Within M06-SX, HfPd2Al (#194) (remark: doubtful: it includes the strain energy of another functional's geometry) is found to have a ΔE relative to Fm-3m of 3.60 meV per atom.